First-principles data

crystal	symmetry	system	method	remark	result
LaO₄P	Cmcm	-	r2SCAN	-	elastic constant (C11) 187 GPa; elastic constant (C12) 64.2 GPa; elastic constant (C13) 25.6 GPa; elastic constant (C22) 231 GPa; elastic constant (C23) 63.0 GPa; elastic constant (C33) 230 GPa
Ag₂Al	P2₁/m	(010) slab, slab thickness = 7.5 Å	HSE06	-	density of states within about 0.2 eV of the Fermi level 0.227 states/eV per atom
Ge₂Sb₂Te₅(0001) covered by RbN₃(100)	-	-	r2SCAN+rVV10 with HSE06 band edges	-	valence offset (film less substrate) -1.59 eV; conduction offset (film less substrate) 3.64 eV
FeGa₃Mn₂	C2/m	-	r2SCAN	-	volume 13.7 Å³/atom
Mn₂NiPt₆	Fmmm	(001) slab, slab thickness = 17.4 Å	HSE06	not the ground state; doubtful: it includes the strain energy of another functional's geometry	surface energy 1.87 J/m2
PRbSSe₂	Immm	-	r2SCAN with spin–orbit coupling	-	valence spin splitting 0.00 meV; valence spin splitting coefficient α 0.00 eV Å; conduction spin splitting 0.00 meV; conduction spin splitting coefficient α 0.00 eV Å
Pt₆SnY₂	C2/m	-	r2SCAN	-	absorption of a small sphere in water (400 to 700 nm) 15 μm²/μm³; absorption of a small sphere in water (700 to 1350 nm) 4.6 μm²/μm³
IrLaSr	P2₁/m	-	r2SCAN	-	shear modulus 12.8 GPa; Young's modulus 34.7 GPa; Poisson ratio 0.35; density 7.21 g/cm³; hydrostatic bulk modulus 38.1 GPa; universal anisotropy index 5.7
B₆C₃Ce₂Sc	P6/mmm	-	r2SCAN	-	formation energy -0.66 eV/atom
BrCl₅Cs₂Ge	I4mm	+3% axial strain along [001] at fixed cross-section	HSE06	-	mean electron effective mass 0.69 m_e
AuClS	P1̄	-	r2SCAN+rVV10	-	energy above hull 16 meV/atom; cohesive energy 2.99 eV/atom; density 6.22 g/cm³; formation energy with spin-orbit coupling -0.259 eV/atom
L12 Al₃Sc	Pm3̄m	Au at infinite dilution	r2SCAN	it replaces Al; with a chemical potential of -0.33 eV for the replaced atom	heat of solution from its element -1.05 eV
BiGaLa₄O	Cmcm	-	r2SCAN+rVV10	-	electrons per atom (filled shells, O 2p) 4.6; band centre from the Fermi level (filled shells, O 2p) -5.25 eV
Ba₂Ca₃Sr	Cmmm	-	r2SCAN	-	elastic constant (C44) 12.4 GPa; elastic constant (C55) 10.9 GPa; elastic constant (C66) 10.6 GPa
Pd₁₃Pt₂	P1̄	-	r2SCAN	-	mean Bader basin volume (Pd) 14.8 Å³; mean Bader basin volume (Pt) 16.7 Å³
Gd5Ir2	C2/c	-	r2SCAN	-	formation energy -0.62 eV/atom